DFT results

Task: estimate the r2SCAN+rVV10 with HSE06 band edges result for P63/mmc PtSn(10-11) on R-3m RbLuS2(0001) (remark: this method failed a lab check: a barrier's change between two metals on one substrate).
Answer: n-type Schottky barrier 3.01 eV and p-type Schottky barrier 0.23 eV

Q: What does r2SCAN+rVV10 with HSE06 band edges give for an Au(111)/CaTiO3(100) stack?
A: The n-type Schottky barrier is 0.81 eV.